Simulation summary

Hg₂PtCu₃ (space group P-3m1, trigonal)
functional: DFT-HSE06
unit cell volume (Z = 1): 91.72 Å³

LiLu2RuO6 (space group C2/m)
functional: SevenNet-l3i5 (machine-learned potential)
unit cell volume: 233.4 Å³
number of atoms in the cell: 20

FeBN2 (space group P-3m1)
functional: rev-vdW-DF2
unit cell volume (Z = 2): 77.79 Å³

B1 hafnium(IV) carbide
functional: DFT-PBEsol
unit cell volume: 98.24 Å³
number of atoms in the cell: 8

CoAu5Zn6 (space group C2/m)
functional: DFT-r2SCAN
unit cell volume: 362.4 Å³
number of formula units Z: 2

Be₃Mo₄S₁₁ (space group P-6, hexagonal)
functional: r2SCAN+rVV10
unit cell volume (Z = 1): 341.1 Å³
volume per atom: 18.95 Å³

Mg₂ScPd₉ (space group R-3m, rhombohedral)
functional: DFT-r2SCAN
unit cell volume (hexagonal axes): 610.7 Å³
number of atoms in the cell: 36

CaMg₂GaN₃ (space group R3m, rhombohedral)
functional: DFT-r2SCAN
unit cell volume (hexagonal axes): 269.6 Å³
number of atoms in the cell: 21
volume per atom: 12.84 Å³

MoRu (space group Amm2, orthorhombic)
functional: PET-MAD-S 1.6 (machine-learned potential)
unit cell volume (Z = 10): 293.7 Å³

HfPtCu₂ (space group P4/mmm, tetragonal)
functional: SCAN
unit cell volume: 58.80 Å³
number of formula units Z: 1

4H-gold (space group P6₃/mmc, hexagonal)
functional: DFT-PBE
unit cell volume (4 atoms): 71.89 Å³

TaCu (space group P4/nmm, tetragonal)
functional: MS-PBEl
unit cell volume: 59.41 Å³
number of formula units Z: 2

Li5AsO (space group Ama2)
functional: r2SCAN+rVV10
unit cell volume (28 atoms): 343.3 Å³

CdGaSbTe (space group R3m, rhombohedral)
functional: DFT-PBEsol
unit cell volume (hexagonal axes): 375.0 Å³
number of atoms in the cell: 12

LuScNb2Si2 (space group P4mm)
functional: DFT-r2SCAN
unit cell volume: 115.0 Å³
number of formula units Z: 1

tantalum monoarsenide (space group P-62m, hexagonal)
functional: AM05
unit cell volume (6 atoms): 117.0 Å³
volume per atom: 19.50 Å³